tetradymite Bi2Te2S (space group R-3m) | r2SCAN | cell volume V (hexagonal axes, 15 atoms): 499.8 Å³ | volume per atom: 33.32 Å³
CdSnO2 (space group Imma) | HSE06+D3 | cell volume V (Z = 4): 277.9 Å³
TiNb2Sn (space group F-43m) | r2SCAN | cell volume V: 292.0 Å³ | number of atoms in the cell: 16
Li4Ba3Bi4 (space group Immm) | r2SCAN | cell volume V (22 atoms): 675.4 Å³
Sr2CaV2O8 (space group Cm) | PBEsol | cell volume V (26 atoms): 350.6 Å³ | volume per atom: 13.48 Å³
Sr2Pd4BiSb (space group C2/c) | PBEsol | cell volume V: 748.1 Å³ | number of formula units Z: 4
HfGe (space group F-43m) | PBEsol | cell volume V (8 atoms): 217.7 Å³
UCo2B2 (space group I4/mmm) | r2SCAN | cell volume V: 115.1 Å³ | number of atoms in the cell: 10
GaSeCl (space group P6_3mc) | HSE06+D3 | cell volume V (Z = 2): 151.1 Å³
C4H10Cl3N2O2U (space group P-1) | r2SCAN+rVV10 | cell volume V: 554.4 Å³ | number of formula units Z: 2 | volume per atom: 12.60 Å³
Ni2AlO4 (space group Fd-3m) | r2SCAN | cell volume V (Z = 8): 529.8 Å³
HfFe6Ge6 (space group P6/mmm) | r2SCAN | cell volume V (Z = 1): 179.5 Å³ | volume per atom: 13.81 Å³
fcc Pt | PET-MAD-S 1.6 (machine-learned potential) | cell volume V (4 atoms): 61.66 Å³
Ga4AlAs2Sb3 (space group P1) | PET-MAD-S 1.6+D3(BJ) (machine-learned potential) | cell volume V: 259.6 Å³ | number of formula units Z: 1 | volume per atom: 25.96 Å³
Mo4IrRhCo2 (space group P4/mmm) | HSEsol | cell volume V (Z = 1): 105.7 Å³
h-WO3 (space group P6/mmm) | LDA | cell volume V (Z = 3): 177.5 Å³
U4CPO2 (space group C2/m) | r2SCAN | cell volume V: 267.0 Å³ | number of atoms in the cell: 16
Ag2CdSnS4 (space group Pm) | LDA | cell volume V: 185.7 Å³ | number of atoms in the cell: 8
Zr3TaC (space group Pm-3m) | r2SCAN | cell volume V: 94.44 Å³ | number of atoms in the cell: 5 | volume per atom: 18.89 Å³
Fe2TiO5 (space group Cmc2_1) | r2SCAN | cell volume V (32 atoms): 361.9 Å³ | volume per atom: 11.31 Å³
GdMn2Ge2 (space group I4/mmm) | r2SCAN | cell volume V: 183.5 Å³ | number of formula units Z: 2 | volume per atom: 18.35 Å³
ZrGe3 (space group Cmcm) | r2SCAN | cell volume V (Z = 4): 293.8 Å³
FeB (space group Cmcm) | LDA | cell volume V (Z = 4): 59.04 Å³
CsBe2ScAl6V2O18 (space group R-3m) | r2SCAN | cell volume V (hexagonal axes): 1062 Å³ | number of atoms in the cell: 90